DFT results

At the SevenNet-l3i5 (machine-learned potential) level, VPd3Ni2Si3 [Amm2] shows a cell volume of 239.0 Å³ and a number of formula units Z of 2.
According to r2SCAN+rVV10, wurtzite-derived orthorhombic ZnSnN2 [Pna21] has a cell volume (Z = 4) of 214.2 Å³.
According to r2SCAN, Li2PtH3 [Immm] has a cell volume (12 atoms) of 110.3 Å³.
According to r2SCAN, tetragonal CaTc2Ge2 [I4/mmm] has a cell volume of 184.1 Å³, a number of formula units Z of 2 and a volume per atom of 18.41 Å³.
According to revTPSS, tetragonal HfZrTi2O8 [I-4] has a cell volume of 257.9 Å³ and a number of formula units Z of 2.
According to r2SCAN, rhombohedral Zr3V3Au2 [R32] has a cell volume (hexagonal axes, Z = 3) of 422.0 Å³ and a volume per atom of 17.58 Å³.
At the HSE06 level, Co5Ni7 [Cmmm] shows a cell volume of 272.1 Å³ and a number of formula units Z of 2.
At the PBEsol level, rhombohedral TaCo2Ni [R-3m] shows a cell volume (hexagonal axes) of 418.9 Å³ and a number of atoms in the cell of 36.
At the PBE level, monoclinic ordered In0.75Ga0.25N [Pm] shows a cell volume (8 atoms) of 119.6 Å³.
According to BEEF-vdW, tetragonal Ni4Pd3 [I4/mmm] has a cell volume of 184.6 Å³ and a number of atoms in the cell of 14.
At the r2SCAN level, trigonal MgV2CN2 [P-3m1] shows a cell volume of 54.24 Å³ and a number of formula units Z of 1.
At the MACE-MPA-0 (machine-learned potential) level, tetragonal VCu4Ru4 [I4/mmm] shows a cell volume of 232.3 Å³ and a number of formula units Z of 2.
At the HSE06+D3 level, monoclinic C5H5ClIN [P21/m] shows a cell volume (26 atoms) of 376.7 Å³.
According to PBEsol, orthorhombic NiAl3 [Pmmm] has a cell volume of 55.38 Å³ and a number of atoms in the cell of 4.
According to r2SCAN, tetragonal TiCo4Ge3 [I4/mmm] has a cell volume (16 atoms) of 195.1 Å³.
At the PBE level, tetragonal MoAl [P4/nmm] shows a cell volume of 61.76 Å³, a number of formula units Z of 2 and a volume per atom of 15.44 Å³.
According to r2SCAN, orthorhombic K2PbCu(NO2)6 [Fmmm] has a cell volume of 1204 Å³ and a number of formula units Z of 4.
At the PBEsol level, Nb6MnMg [Pm-3] shows a cell volume of 133.9 Å³ and a number of atoms in the cell of 8.
According to PBEsol, tetragonal TiW2 [I4/mmm] has a cell volume of 93.58 Å³ and a number of atoms in the cell of 6.
According to MACE-MPA-0 (machine-learned potential), alpha-LiAlO2 has a cell volume (hexagonal axes, Z = 3) of 99.85 Å³.
According to PET-OMAD-S (machine-learned potential), monoclinic MgSnP2O8 [C2/m] has a cell volume of 275.5 Å³ and a number of atoms in the cell of 24.
According to SevenNet-0 (machine-learned potential), monoclinic NiNbO4 [C2/m] (remark: doubtful: it relaxed to a cell whose proportions differ from the given one's by over 8%) has a cell volume (Z = 4) of 306.8 Å³.
According to r2SCAN+rVV10, CoGe2 [Cmce] has a cell volume of 335.6 Å³ and a number of atoms in the cell of 24.
At the r2SCAN level, tetragonal Mg3WRh4 [P4/mmm] shows a cell volume of 117.1 Å³, a number of atoms in the cell of 8 and a volume per atom of 14.64 Å³.
According to r2SCAN, antiperovskite Sc3AlC [Pm-3m] has a cell volume of 91.72 Å³, a number of atoms in the cell of 5 and a volume per atom of 18.34 Å³.
According to r2SCAN, trigonal Hg2Tl7 [P-3m1] has a cell volume of 264.0 Å³ and a number of formula units Z of 1.
At the PBEsol level, trigonal Sc2InTi2N3 [P3m1] shows a cell volume (Z = 1) of 100.8 Å³.
According to r2SCAN, monoclinic OsSi15B8P8 [C2] has a cell volume of 974.1 Å³ and a number of formula units Z of 2.
According to PBE, DyCr4Al8 [I4/mmm] has a cell volume of 402.7 Å³, a number of atoms in the cell of 26 and a volume per atom of 15.49 Å³.
At the r2SCAN+rVV10 level, CaICl [P3m1] shows a cell volume (3 atoms) of 100.1 Å³ and a volume per atom of 33.38 Å³.
At the PBE level, hexagonal Na2AgSn [P63/mmc] shows a cell volume (8 atoms) of 213.3 Å³.
At the PBEsol level, B2 NiAl [Pm-3m] shows a cell volume (Z = 1) of 23.47 Å³ and a volume per atom of 11.73 Å³.